First-principles data

Compound & Space group & Theory & Result \\
\hline
cubic HfPtSi (hafnium platinum silicide) & #216 & PBE & crystallographic density Dx 11.71 g/cc; E_hull (compound itself excluded from the hull) 100 meV/atom; cohesive energy of the solid 6.50 eV/atom \\
orthorhombic CsLi3Hg2S4 (cesium lithium mercury sulfide) & #67 & r²SCAN+rVV10 & crystallographic density Dx 4.97 g/cc; E_hull (compound itself excluded from the hull) 96 meV/atom; cohesive energy of the solid 2.89 eV/atom \\
orthorhombic LiMgB (lithium magnesium boride) & #62 & r2SCAN & crystallographic density Dx 1.57 g/cc; cohesive energy of the solid 3.20 eV/atom; DOS(EF) 0.107 per eV per atom \\
cubic Li8SeO3 & #221 & PBEsol & crystallographic density Dx 2.454 g/cc; average nearest-neighbor distance ⟨dNN⟩ 2.127 angstrom; lattice parameter along the a axis 4.980 angstrom; mean interatomic distance between oxygen and its 8 nearest neighbouring atoms 2.110 angstrom; mean interatomic distance between selenium and its 8 nearest neighbouring atoms 2.311 angstrom \\